{"compound": "RhPdBi", "space_group": "#129", "method": "HISS", "conventional cell volume [Å³]": 110.6, "number of atoms in the cell": 6, "volume per atom [Å³]": 18.43}